Calculated properties

WC gives intermetallic WNi2Al (Fm-3m, #225) a volume of the unit cell (Z = 4) of 202.2 Å³.
r2SCAN predicts that Ca2MgMoO6 (P21/c) has a conventional cell volume (Z = 2) of 229.8 Å³.